[DFT-PBEsol] ScAg2 [I4/mmm, #139]: energy of formation = -0.34 eV per atom